Calculated properties

compound; symmetry; system; functional; result
trigonal Ti10Hg2PbB16; P3m1; -; r²SCAN; bulk modulus 192 GPa
In0.25Ga0.75As0.25Sb0.75–InAs heterointerface, (110) orientation, at the in-plane lattice constant of GaSb; -; -; HSE06 + SOC; "CBM of InAs relative to In0.25Ga0.75As0.25Sb0.75 -0.578 eV; VBM of In0.25Ga0.75As0.25Sb0.75 relative to InAs 0.498 eV; computed band gap E_g of In0.25Ga0.75As0.25Sb0.75 0.334 eV; computed band gap E_g of InAs 0.253 eV"
SrMgZn2Ge2; P-3m1; -2.4% biaxial strain in the (0001) plane; r2SCAN+rVV10; volume 19.9 Å3/atom
V3Tc3MnRu; R-3m; -; r²SCAN; "largest atomic magnetic moment 3.23 Bohr magnetons; saturation magnetisation μ_0M_s 0.34 T; abs(P(E_F)) 44 %; FM stabilisation energy against the most favourable competing order 149 meV per magnetic atom"
LaIrGeN; P4/nmm; -; TM; enthalpy of formation -0.97 eV atom⁻¹
FeSi4As4; P1; Se on As's site, site 1a at 0.16 0.02 0.31; HSE; "(+1/0) level relative to the valence band maximum 1.71 eV; donor ionization energy (+1/0) 0.03 eV"
tetragonal SrLa2Ta2N6; I4/mmm; (103) face, top layer N, then La and N, from the bulk band edges; HSE; surface ionisation energy 3.42 eV
tetragonal Ca2NiPt3Ga4; P-4m2; -; r²SCAN; "magnitude of the spin contribution to the nickel magnetic moment in the presence of SOC 0.30 Bohr magnetons; total spin magnetization with SOC 0.30 μB per formula unit"
KF(100)/Sb2S3(100) stack; -; -; r2SCAN+rVV10; "interface separation energy 0.189 J/m^2; minimum interfacial distance 3.15 Å; interfacial dipole -0.533 eV"
tetragonal BeCdGe2P4; I-4; -; r²SCAN; highest polar longitudinal optical phonon frequency 529 1/cm
monoclinic Na2GeS3; P2_1/c; -; r²SCAN; enthalpy of formation -1.00 eV atom⁻¹
orthorhombic ZnSiO3; Ibam; n-type carriers; r2SCAN + SOC; "maximum power factor divided by relaxation time at 300 K 2.8 ×10¹⁰ W/(m K² s); maximum power factor divided by relaxation time at 600 K 7.7 ×10¹⁰ W/(m K² s); maximum power factor divided by relaxation time at 900 K 14 ×10¹⁰ W/(m K² s)"
orthorhombic MgRuO4; Pnc2; evaluated at temperature T = 600 K; r²SCAN; "lattice thermal conductivity along the a axis 3.6 W m⁻¹ K⁻¹; κ_L,b 4.5 W m⁻¹ K⁻¹; lattice part of the thermal conductivity along c 5.5 W m⁻¹ K⁻¹"
orthorhombic CaCr6Ge6; Amm2; -; r²SCAN; volume 16.0 Å3/atom
SrGaPO; P63mc; -; r2SCAN + SOC; "spin-splitting energy ΔE (VB) 0.00 meV; spin splitting Δ_CB 0.00 meV"
V3Ni12Al; P-6m2; -; r²SCAN; "average Bader volume of V 9.1 Å³; average Bader volume of Ni 11.8 Å³; average Bader volume of Al 5.0 Å³"
monoclinic FrSeO2F; P2_1/m; -; r²SCAN; enthalpy of formation -1.62 eV atom⁻¹
Al7P2As3Sb2; R3m; -; GGA-PBEsol; enthalpy of formation -0.34 eV atom⁻¹
triclinic C10H7F2N3O; P-1; -; r2SCAN+rVV10; "11 component of the elastic stiffness tensor in Voigt notation 19.3 GPa; 12 component of the elastic stiffness tensor in Voigt notation 11.6 GPa; 13 component of the elastic stiffness tensor in Voigt notation 13.4 GPa; 22 component of the elastic stiffness tensor in Voigt notation 34.1 GPa; 23 component of the elastic stiffness tensor in Voigt notation 10.1 GPa; 33 component of the elastic stiffness tensor in Voigt notation 16.0 GPa"
triclinic C9H9NO2; P-1; -; r2SCAN+rVV10; "hole effective mass at 13° from the a axis 2.7 mₑ; effective hole mass at 15 degrees from the direction perpendicular to the a–c plane 8.9 mₑ; hole mass 15° off the ab-plane normal 29 mₑ"
cubic Sc2RhZn; Fm-3m; -; GGA-PBEsol; bulk modulus 115 GPa
tetragonal Ba8HfTi7O24; I4mm; p-type transport; r2SCAN + SOC; "900 K Seebeck coefficient when doped to 1e+18 carriers per cubic centimeter 759 uV/K; 900 K Seebeck coefficient when doped to 1e+19 carriers per cubic centimeter 561 uV/K; 900 K Seebeck coefficient when doped to 1e+20 carriers per cubic centimeter 363 uV/K; 900 K Seebeck coefficient when doped to 1e+21 carriers per cubic centimeter 170 uV/K"
hexagonal CaLaMg14; P-6m2; -; r²SCAN; ρλ product along the least favorable axis 41.8 ×10⁻¹⁶ Ω m²
trigonal Rb3AgNi2Cl9; P-3m1; -; HSE; computed energy gap 0.00 eV
Lu4O; Pm-3m; -; WC; computed energy gap 0.00 eV
KLaSnF6; P3; -; GGA-PBEsol; "C13 34.40 GPa; C33 103.9 GPa; C44 23.94 GPa; ν (Hill average) 0.321; isotropic aggregate V_P 4.032 km/s; polycrystalline transverse sound velocity 2.072 km/s"
tetragonal Ni2AuCuIn8; P422; shear strain of +2.25% between the [001] and [110] directions; LDA; electronic density of states near the Fermi level (within about 0.4 eV) 0.428 states/eV per atom
Cs2SrU3S8; R3m; -; r2SCAN+rVV10; net spin moment 0.43 μB/atom
Ir(100)/Cr5B3(001) stack; -; -; r2SCAN+rVV10; "interface separation energy 7.33 J/m^2; minimum interfacial distance 2.44 Å; contact potential difference Φ(Ir) − Φ(Cr5B3) 1.32 eV"
Ag2ZnZr2F14; C2/m; -; r²SCAN; energy separation to the next valence band of the same spin 0.09 eV
hexagonal LiTbGe; P-62m; n-type carriers; HSE; "900 K Seebeck coefficient when doped to 1e+18 carriers per cubic centimeter -29 uV/K; 900 K Seebeck coefficient when doped to 1e+19 carriers per cubic centimeter -32 uV/K; 900 K Seebeck coefficient when doped to 1e+20 carriers per cubic centimeter -57 uV/K; 900 K Seebeck coefficient when doped to 1e+21 carriers per cubic centimeter -34 uV/K"
trigonal Ac4O2S3F2; P-3m1; -; r²SCAN; "rms thermal displacement of Ac atoms parallel to c at 298 K 0.079 Å; u_rms,⊥c(Ac, 298 K) 0.069 Å; rms thermal displacement of O atoms parallel to c at 298 K 0.086 Å; u_rms,⊥c(O, 298 K) 0.089 Å; rms thermal displacement of S atoms parallel to c at 298 K 0.084 Å; u_rms,⊥c(S, 298 K) 0.091 Å"